[r2SCAN meta-GGA] CrCoNi3 in P2_1/m: energy above the hull (EAH) = 86 meV/atom, atomization energy per atom = 4.36 eV per atom, total density of states (TDOS) at EF = 0.95 per eV per atom, bare linear specific-heat coefficient γb = 11.20 mJ/(mol K²), mass density = 8.66 g/cm^3
[r2SCAN+rVV10] CuBi2 in C2/m: energy above the hull (EAH) = 137 meV/atom, atomization energy per atom = 2.94 eV per atom, total density of states (TDOS) at EF = 0.39 per eV per atom, bare linear specific-heat coefficient γb = 2.79 mJ/(mol K²), mass density = 10.82 g/cm^3, spin-orbit-corrected formation energy per atom = 0.160 eV per atom
[r2SCAN meta-GGA] Sr2PdAu4Ge3 in P-4m2: energy above the hull (EAH) = 79 meV/atom, atomization energy per atom = 3.81 eV per atom, total density of states (TDOS) at EF = 0.43 per eV per atom, bare linear specific-heat coefficient γb = 10.2 mJ/(mol K²), mass density = 9.99 g/cm^3, spin-orbit-corrected formation energy per atom = -0.524 eV per atom
[r2SCAN meta-GGA] Mn5Pd6Au in Immm: energy above the hull (EAH) = 0.0 meV/atom, atomization energy per atom = 4.20 eV per atom, total density of states (TDOS) at EF = 0.18 per eV per atom, bare linear specific-heat coefficient γb = 5.2 mJ/(mol K²), mass density = 10.24 g/cm^3, spin-orbit-corrected formation energy per atom = -0.514 eV per atom
[r2SCAN meta-GGA] BaZnGa2Sn in Imm2: energy above the hull (EAH) = 37 meV/atom, atomization energy per atom = 2.94 eV per atom, total density of states (TDOS) at EF = 0.25 per eV per atom, bare linear specific-heat coefficient γb = 2.95 mJ/(mol K²), mass density = 6.36 g/cm^3, spin-orbit-corrected formation energy per atom = -0.451 eV per atom
[r2SCAN meta-GGA] Sc5NiZn4 in P4/mmm: energy above the hull (EAH) = 3 meV/atom, atomization energy per atom = 3.48 eV per atom, total density of states (TDOS) at EF = 0.71 per eV per atom, bare linear specific-heat coefficient γb = 16.7 mJ/(mol K²), mass density = 5.07 g/cm^3
[r2SCAN meta-GGA] Y5Al3 in I4/mcm: energy above the hull (EAH) = 3 meV/atom, atomization energy per atom = 4.29 eV per atom, total density of states (TDOS) at EF = 0.73 per eV per atom, bare linear specific-heat coefficient γb = 13.76 mJ/(mol K²), mass density = 4.14 g/cm^3
[r2SCAN meta-GGA] beta-YbAlB4: energy above the hull (EAH) = 0.0 meV/atom, atomization energy per atom = 5.57 eV per atom, total density of states (TDOS) at EF = 0.31 per eV per atom, bare linear specific-heat coefficient γb = 4.32 mJ/(mol K²), mass density = 6.80 g/cm^3, spin-orbit-corrected formation energy per atom = -0.517 eV per atom [observed: Sommerfeld coefficient 300 mJ/(mol K²) (β)]
[r2SCAN meta-GGA] Pr3Ni2Ga2 in Pbcm: energy above the hull (EAH) = 7 meV/atom, total density of states (TDOS) at EF = 0.64 per eV per atom, bare linear specific-heat coefficient γb = 10.57 mJ/(mol K²), mass density = 7.40 g/cm^3
[r2SCAN meta-GGA] Mo5Pt4 in I4/mmm: energy above the hull (EAH) = 101 meV/atom, atomization energy per atom = 5.86 eV per atom, total density of states (TDOS) at EF = 0.75 per eV per atom, bare linear specific-heat coefficient γb = 15.84 mJ/(mol K²), mass density = 15.18 g/cm^3, spin-orbit-corrected formation energy per atom = -0.204 eV per atom
[r2SCAN+U] AgCdMnCl6 in P-31c: energy above the hull (EAH) = 26 meV/atom, total density of states (TDOS) at EF = 0.25 per eV per atom, bare linear specific-heat coefficient γb = 5.31 mJ/(mol K²), mass density = 3.86 g/cm^3
[r2SCAN meta-GGA] NbMoN in P4/nmm: energy above the hull (EAH) = 0.0 meV/atom, atomization energy per atom = 6.51 eV per atom, total density of states (TDOS) at EF = 0.27 per eV per atom, bare linear specific-heat coefficient γb = 1.92 mJ/(mol K²), mass density = 9.05 g/cm^3
[r2SCAN meta-GGA] Sr14Al8As3 in R-3: energy above the hull (EAH) = 4 meV/atom, atomization energy per atom = 3.07 eV per atom, total density of states (TDOS) at EF = 0.31 per eV per atom, bare linear specific-heat coefficient γb = 18.5 mJ/(mol K²), mass density = 3.39 g/cm^3
[r2SCAN meta-GGA] Ba2InSi in Amm2: energy above the hull (EAH) = 59 meV/atom, atomization energy per atom = 3.28 eV per atom, total density of states (TDOS) at EF = 0.52 per eV per atom, bare linear specific-heat coefficient γb = 4.92 mJ/(mol K²), mass density = 4.70 g/cm^3
[r2SCAN meta-GGA] CrCo3 in Pmmn: energy above the hull (EAH) = 157 meV/atom, atomization energy per atom = 4.26 eV per atom, total density of states (TDOS) at EF = 0.72 per eV per atom, bare linear specific-heat coefficient γb = 6.76 mJ/(mol K²), mass density = 8.57 g/cm^3
[r2SCAN meta-GGA] Sc4Rh2PdAu in R-3m: energy above the hull (EAH) = 45 meV/atom, atomization energy per atom = 5.25 eV per atom, total density of states (TDOS) at EF = 0.57 per eV per atom, bare linear specific-heat coefficient γb = 10.72 mJ/(mol K²), mass density = 8.12 g/cm^3, spin-orbit-corrected formation energy per atom = -0.941 eV per atom